Crystal; Symmetry; Case; Method; Result
triclinic C18H18Eu2N2O22; P-1; -; r2SCAN+rVV10; "hole mass along an axis tilted 3° from [1−10] 3.4 m0; effective mass of holes in the [110] direction 32 m0"
CaxSc1−xCu2Si2 (x = 0.75); I4/mmm; randomly substituted solid solution; r²SCAN; "mean Ca–Cu NN distance 3.18 Å; mean Ca–Si NN distance 3.06 Å; mean Sc–Cu NN distance 3.16 Å; mean Sc–Si NN distance 3.00 Å"